At the HSE06 hybrid DFT level, Ca3AsBr2Cl (P4/mmm, no. 123) shows a calculated smallest direct gap of 2.51 eV and a calculated SOC-corrected band gap of 2.44 eV.